First-principles data

Within HSE06, Br9Cs3Mn2Sr (P-3m1, #164) is found to have a max. abs. magnetic moment per Mn atom (within atomic spheres) of 4.54 Bohr magnetons. Within r²SCAN, CrS3V (P21/m, #11) is found to have a root mean square displacement (RMSD) of S along the crystallographic a axis at 298 K of 0.077 Å, an rms displacement of S along the b axis at 298 K of 0.075 Å and an rms displacement of S along c at 298 K of 0.082 Å. a-Si:H (35 at.% H, mass density 2.146 g cm⁻³) was studied in r2SCAN+rVV10 (remark: a learned potential made the glass), where its harmonic specific heat at 500 K equals 1.05 J g⁻¹ K⁻¹ and its harmonic specific heat at 600 K equals 1.10 J g⁻¹ K⁻¹. Within HSE06, a neutral Sc-on-Pd antisite in Sc4PdAu2Ga (R-3m) (32-atom cell) is found to have a density of states within about 0.4 eV of the Fermi energy of 0.561 states/eV per atom.